r²SCAN run on β-dimolybdenum nitride, dilute Mn impurity (remark: it replaces Mo) finished: enthalpy of solution at saturation = 0.18 eV, solute misfit volume = -0.8 Å³ per solute atom, magnetic moment m of the solute = 3.3 μB
B3LYP run on SiO2 (silica) in Ibam, orthorhombic, point defect Ir_Si (site 1 of 2), on 1 of 12 sublattice sites finished: calculated width of the largest electronic gap close to EF = 2.689 eV, calculated energy separation between the highest filled and lowest empty states = 2.689 eV, total spin moment ms of the cell = 1 μB, highest spin moment of any atom = 0.630 μB; vs experiment: undoped SiO2 (hexagonal, P3121): band gap = 8.9 eV (direct)
r²SCAN+rVV10 shifted to the HSE06 gap run on TlNpH2Cl8 in P-1, triclinic finished: calculated absorption threshold measured from the band-gap energy = 0.18 eV, direct absorption onset at α = 10 μm⁻¹ = 3.58 eV, α_direct at λ = 589 nm = 0.00 per μm, η_max of an ideal 0.5 μm thick solar cell (direct transitions only) = 3.4 %
r²SCAN run on La3AlO6 in Cmc21, at 600 K finished: frequency below which phonons contribute 50% of κL in 100 nm grains = 55 cm-1, frequency below which phonons contribute 90% of κL in 100 nm grains = 344 cm-1
r²SCAN run on Li3Mg4Cu in P4/mmm, tetragonal finished: atomic volume = 19 Å³/atom
optB88-vdW run on Cu3Ag3Al2 in P-62m, hexagonal, at the lattice parameters of Au3Ag3Al2 finished: calculated Eg = 0.0 eV
r²SCAN run on delafossite YCuO2 in R-3m finished: per-axis u_rms of O at T = 0 K = 5.5 pm, per-axis u_rms of O at T = 300 K = 8.8 pm, per-axis u_rms of Cu at T = 0 K = 5.1 pm, per-axis u_rms of Cu at T = 300 K = 12.0 pm, per-axis u_rms of Y at T = 0 K = 3.8 pm, per-axis u_rms of Y at T = 300 K = 8.7 pm
r²SCAN+rVV10 run on AlP(111)B on top of YOF(0001), fit 2 finished: W_sep = 0.852 J/m^2, d_min (film–substrate) = 1.74 angstrom, dipole potential step across the interface = 0.394 eV
r²SCAN run on ZrAs2 in Pnma finished: EFG tensor eigenvalue Vzz for Zr = -1.84 ×10²¹ V/m², η of the EFG at Zr = 0.66, magnitude of e²qQ/h at the Zr site = 7.83 MHz, highest Zr NQR frequency = 2.19 MHz
r²SCAN run on VCoNi2 in P4/mmm, tetragonal finished: ΔHf = -0.1 eV per atom
r²SCAN run on K2PbOTe in P-1, triclinic, (01-1) surface plane finished: surface energy σ = 0.1 J/m^2
r²SCAN run on β-Y5Mg24, (100) surface plane, top layer a half-occupied layer of Mg, then Y finished: E_vac − EF = 3.3 eV
r²SCAN run on U4Re7Si6 in Im-3m finished: Bader partial charge averaged over U sites = 1.40 e, Bader partial charge averaged over Re sites = -0.52 e, Bader partial charge averaged over Si sites = -0.33 e
r²SCAN+U and HSE06 run on CaV4O10 in Pmm2, orthorhombic finished: static dielectric constant ε0 = 12
r²SCAN run on LaVSe3 in Pnma finished: incompressibility = 76 GPa
r²SCAN run on MnSe2O5 in C2/c, monoclinic, neutral point defect V_Mn, supercell size: 32 atoms, reference: pure elements (remark: doubtful: two programs disagree under PBEsol) finished: defect formation enthalpy ΔHf = 4.2 eV